trigonal C3SiTaW (P3m1)
functional: optB88-vdW
unit-cell volume: 74.84 Å³
number of formula units Z: 1
volume per atom: 12.47 Å³

Sb3Br2F16 (C2/c)
functional: r2SCAN+rVV10
volume of the conventional unit cell (Z = 4): 1343 Å³

full-Heusler AuBa2Sb
functional: PET-MAD-S 1.6 (machine-learned potential)
cell volume V (Z = 4): 562.0 Å³

trigonal MoN4Nb2Ti (P3m1)
functional: DFT-PBE
unit cell volume (8 atoms): 83.53 Å³

tetragonal BaCuTe2 (P4/nmm)
functional: DFT-PBE
unit cell volume: 239.0 Å³
number of formula units Z: 2
volume per atom: 29.87 Å³

trigonal BaCa (P-3m1)
functional: DFT (LDA)
volume of the unit cell: 181.6 Å³
number of formula units Z: 2

triclinic As2BeMgP2Sn2 (P1)
functional: SevenNet-0 (machine-learned potential)
unit cell volume: 193.2 Å³
number of atoms in the cell: 8
volume per atom: 24.14 Å³

rhombohedral Pt2Se3 (R-3m)
functional: optB86b-vdW
cell volume (hexagonal axes, Z = 6): 605.7 Å³

triclinic F7PtTi (P1)
functional: r2SCAN+rVV10
volume of the conventional unit cell (72 atoms): 938.9 Å³

K2PdWS4 (Fddd)
functional: r2SCAN+rVV10
unit-cell volume (64 atoms): 1629 Å³

monoclinic potassium orthomolybdate (C2/m)
functional: DFT-PBE
conventional cell volume: 535.6 Å³
number of atoms in the cell: 28
volume per atom: 19.13 Å³

Fr2YInI6 (Fm-3m)
functional: r2SCAN+rVV10
conventional cell volume (40 atoms): 1956 Å³

orthorhombic NbO3Sr (Imma)
functional: SevenNet-l3i5 (machine-learned potential)
unit cell volume (20 atoms): 271.6 Å³

orthorhombic LaNi2Zn5 (Immm)
functional: PET-OMat-S (machine-learned potential)
cell volume V: 268.4 Å³
number of atoms in the cell: 16

monoclinic CoIr2PdY2 (C2/m)
functional: DFT-r2SCAN
remark: not the ground state
volume of the unit cell (Z = 2): 210.5 Å³

hexagonal GaIn2SnTi12 (P-6m2)
functional: DFT-r2SCAN
unit-cell volume: 279.9 Å³
number of formula units Z: 1

Ba2CaS3 (P-3m1)
functional: SevenNet-0 (machine-learned potential)
unit cell volume (6 atoms): 179.1 Å³

orthorhombic Au3In5Sn (Imm2)
functional: MACE-MPA-0 (machine-learned potential)
unit cell volume (Z = 2): 452.9 Å³

cubic HfTa4Zr (F-43m)
functional: DFT-r2SCAN
unit cell volume: 481.7 Å³
number of formula units Z: 4
volume per atom: 20.07 Å³

Ruddlesden–Popper O7Sr3V2
functional: r2SCANh
unit-cell volume (Z = 2): 299.5 Å³

rhombohedral Ca4O12Ti3Zr (R3)
functional: DFT-r2SCAN
cell volume V (hexagonal axes): 709.8 Å³
number of formula units Z: 3

rhombohedral Ba2Br6KNa (R3)
functional: MACE-MPA-0+D3(BJ) (machine-learned potential)
unit cell volume (hexagonal axes, 30 atoms): 1163 Å³

monoclinic Bi6Ca3Sr (C2)
functional: DFT-r2SCAN
conventional cell volume: 664.4 Å³
number of formula units Z: 2
volume per atom: 33.22 Å³

monoclinic Ir2PdSi2 (C2/m)
functional: DFT-r2SCAN
cell volume (10 atoms): 144.4 Å³